DFT results

compound & symmetry & theory & result \\
\hline
CsPbBi & Pnma & DFT (r2SCAN) & cell volume 1166 Å³; number of formula units Z 8 \\
Ga$_{2}$Al$_{2}$P$_{3}$Sb & R3m & GFN1-xTB (tight binding) & unit-cell volume (hexagonal axes) 551.5 Å³; number of atoms in the cell 24 \\
NbOCl$_{2}$Br & C2/m & r²SCAN+D3(BJ) & conventional cell volume 481.2 Å³; number of atoms in the cell 20 \\
YCuSTe & P2$_{1}$/c & hybrid DFT (HSE06) & unit cell volume 346.2 Å³; number of atoms in the cell 16 \\